Simulation summary

Compound, Space group, Functional, F_vib(50 K) [meV/atom], F_vib(100 K) [meV/atom], F_vib(200 K) [meV/atom], F_vib(298 K) [meV/atom], F_vib(600 K) [meV/atom], F_vib(1000 K) [meV/atom]
Ni2MnPtO8, P2/m, r²SCAN+U, 72, 71, 65, 51, -25, -180
Ba4Ir3NbO12, R-3m, r²SCAN, 58, 55, 43, 23, -77, -266
HfMgN2, "R-3m, No. 166", r²SCAN, 68, 66, 58, 43, -39, -203
CaMnOSe, Cmc21, r²SCAN, 41, 38, 21, -4, -125, -343
VLi2Br4, "Cmmm, No. 65", r²SCAN+U, 27, 22, -1, -34, -180, -433
VSrSeO6, "P-31c, No. 163", r²SCAN, 71, 70, 61, 46, -37, -201